Simulation summary

According to r2SCAN, Ta2MoRh in Fm-3m, #225 has a volume of the unit cell of 259.2 Å³ and a number of atoms in the cell of 16.

At the HSE06 level, Mg2V4O9 in C2/c, #15 shows a cell volume V of 595.8 Å³ and a number of atoms in the cell of 60.

At the r2SCAN level, LaAlSi in P-6m2, #187 shows a unit-cell volume (3 atoms) of 69.36 Å³.

At the PET-OMAD-S (machine-learned potential) level, half-Heusler TiFeTe shows a cell volume V (12 atoms) of 198.0 Å³.

According to PBEsol, YHfSb in I4/mmm has a volume of the conventional unit cell (Z = 4) of 289.6 Å³.

At the WC level, Mg3Hg3Se4Te2 in P3m1, #156 shows a unit cell volume (12 atoms) of 359.8 Å³.

At the PBEsol level, Zr4Ag3AuZn8 in Imm2, #44 shows a conventional cell volume (32 atoms) of 530.2 Å³ and a volume per atom of 16.57 Å³.

At the PBEsol level, Ca2Au6In in Fm-3m, #225 shows a unit cell volume of 798.0 Å³ and a number of formula units Z of 4.

According to PET-OMAD-S (machine-learned potential), Hf2ZrTa3N6 in P-62m, #189 has a volume of the unit cell (12 atoms) of 130.9 Å³.

According to PBEsol, CsTlRuCl6 in F-43m, #216 has a cell volume of 952.4 Å³ and a number of formula units Z of 4.

At the PBE level, MnFeNi4Pt2 in P-4m2, #115 shows a unit cell volume (Z = 1) of 101.2 Å³ and a volume per atom of 12.66 Å³.

According to PBEsol, TiAu2Ga in P4/mmm, #123 has a volume of the conventional unit cell of 66.11 Å³ and a number of formula units Z of 1.

According to r2SCAN, Cu6NiAl7Te14 in P-4m2 has a unit-cell volume of 763.0 Å³ and a number of formula units Z of 1.

At the PET-MAD-S 1.6 (machine-learned potential) level, Sr3Nb2S7 in C2/m, #12 shows a conventional cell volume of 569.2 Å³, a number of formula units Z of 2 and a volume per atom of 23.72 Å³.

According to r2SCAN, tetragonal W5Si3 has a unit cell volume (32 atoms) of 457.0 Å³.

At the r2SCAN level, ZrMoMn4 in F-43m shows a unit cell volume of 364.3 Å³ and a number of formula units Z of 4.

At the r2SCAN+rVV10 level, Rb2WO(O2)F4 in Cmc21, #36 shows a volume of the unit cell (Z = 4) of 667.2 Å³.

According to r2SCAN, Th4Sb3 in I-43d has a unit-cell volume of 866.0 Å³ and a number of formula units Z of 4.

According to r2SCAN, Sr2IrPd3Sn4 in P-4m2, #115 has a volume of the conventional unit cell of 229.2 Å³ and a number of formula units Z of 1.

According to PBE, alpha-CsPbI3 in Pm-3m, #221 has a volume of the unit cell of 263.2 Å³, a number of formula units Z of 1 and a volume per atom of 52.65 Å³.

At the rVV10 level, WReSe2Te2 in P3m1 shows a unit cell volume (Z = 1) of 144.2 Å³.

At the r2SCAN level, Cd4Se3Te in P3m1 shows a cell volume of 243.2 Å³ and a number of formula units Z of 1.

At the r2SCAN level, TlP in P3121, #152 shows a volume of the unit cell of 168.5 Å³, a number of formula units Z of 3 and a volume per atom of 28.08 Å³.

At the HSE06 level, Pt5Al3 in Cmmm shows a volume of the unit cell (16 atoms) of 231.8 Å³.